Simulation summary

Ca4Ti4GeSi3O20 (P1, triclinic) by DFT (r2SCAN) (remark: signs depend on the cell's orientation) => electro-optic coefficient r32 -5.01 pm/V, electro-optic coefficient r31 2.64 pm/V, electro-optic coefficient r42 -2.00 pm/V, electro-optic coefficient r41 0.51 pm/V, electro-optic coefficient r51 -0.40 pm/V, electro-optic coefficient r33 -0.37 pm/V
BaAg2SnSe3S (P1, triclinic) by r2SCAN and r2SCAN+rVV10 (remark: signs depend on the cell's orientation) => electro-optic coefficient r31 2.08 pm/V, electro-optic coefficient r21 2.04 pm/V, electro-optic coefficient r62 1.63 pm/V, electro-optic coefficient r33 1.63 pm/V, electro-optic coefficient r13 1.58 pm/V, electro-optic coefficient r12 0.87 pm/V